Computed values

Q: What does r²SCAN+U give for cubic CuFe₅O₈ [F4̄3m, cubic]?
A: The cell volume (56 atoms) is 599.8 Å³.

Q: What does DFT (r2SCAN) give for TbIrH3 [Cmcm]?
A: The cell volume is 203.2 Å³ and the number of atoms in the cell is 20.